Crystal & Symmetry & Case & Theory & Remark & Result & expt. \\
\hline
Ag₂GaBO₄ & I4̄ & V_O & r2SCAN with HSE06 band edges & further charges may be stable & zero phonon line (hole capture at charge 0) 1.09 eV; relaxation energy (hole capture at charge 0) 0.28 eV; emission peak if radiative (hole capture at charge 0) 0.81 eV; emission width at 300 K (hole capture at charge 0) 0.28 eV & - \\
LaY₂Fe₉ & R3̄m & - & r2SCAN meta-GGA & - & calculated band gap 0.00 eV & - \\
Fr₂LiCrCl₆ & P3̄m1 & - & r2SCAN+U+rVV10 & - & mean Bader basin volume (Fr) 40.1 Å³; mean Bader basin volume (Li) 3.4 Å³; mean Bader basin volume (Cr) 9.1 Å³; mean Bader basin volume (Cl) 29.8 Å³ & - \\
cubic Y₂O₃ & - & (Ge_Y + V_Y) complex & r2SCAN meta-GGA & Ge_Y–v_Y(-4) may not be converged & binding energy (positive if they attract) (Ge_Y(-1) + v_Y(-3) → Ge_Y–v_Y(-4)) -0.44 eV & - \\
CdO & R3m & - & PBE0 & - & calculated smallest direct gap 1.742 eV & CdO (Fm-3m): smallest direct gap 2.35 eV (295 K) \\
Sr₇In₃O₂ & P2/m & Sn_In (next to 2 In and 10 Sr), 1 out of 6 & HSE06 hybrid DFT & - & substitution energy -0.54 eV & - \\
Hf₃NiIr₂Ga₂Al & Amm2 & - & r2SCAN meta-GGA & - & nearest neighbours (Ni–Al) 2.46 Å; nearest neighbours (Ni–Ga) 2.48 Å; nearest neighbours (Ir–Al) 2.70 Å; nearest neighbours (Hf–Ir) 2.74 Å & - \\
CaMgAl₄ & F4̄3m & - & r2SCAN meta-GGA & - & bulk modulus 63 GPa & - \\
GaSiO₂ & P1 & - & r2SCAN meta-GGA & - & formation energy -2.21 eV per atom & - \\
Sc₇Hf₂ & P3̄1m & - & rev-vdW-DF2 & - & density of states within about 0.4 eV of the Fermi level 1.608 states/eV per atom & - \\
Y₅AuAl₄ & P4/mmm & - & r2SCAN meta-GGA & metallic, and in good metals electrons carry most of the heat & bulk over shear modulus 1.98; longitudinal sound speed 4.71 km/s; transverse sound speed 2.59 km/s; mean sound speed 2.89 km/s; Debye temperature 300 K; minimum lattice thermal conductivity 0.67 W/(m K) & - \\
BaBi₅ & Cmmm & - & r2SCAN+rVV10 & - & plasma frequency 4.88 eV; rms Fermi velocity 7.66 ×10⁵ m/s; resistivity times mean free path 17.0 ×10⁻¹⁶ Ω m²; lowest plasma frequency 4.11 eV; highest plasma frequency 5.47 eV; resistivity times mean free path along best axis 14.0 ×10⁻¹⁶ Ω m² & - \\